Simulation summary

LaPu2H8 (space group Immm) by r2SCAN meta-GGA → states at Fermi level with spin-orbit coupling 0.39 per eV per atom
rhombohedral V4C3 (space group R-3m, No. 166), (10-11) face, 12.5 Å thick by DFT (PBEsol) → density of states within about 0.2 eV of the Fermi level 0.551 states/eV per atom
Ce2Br5Cl (space group Pm) by r2SCAN+U → field gradient Vzz (Cl) -5.32 ×10²¹ V/m², field gradient's asymmetry (Cl) 0.29, quadrupole coupling size (Cl) 10.5 MHz, highest NQR line (Cl) 5.33 MHz
hexagonal YFe6As4 (space group P-6m2, No. 187) by r2SCAN meta-GGA → energy of formation -0.26 eV/atom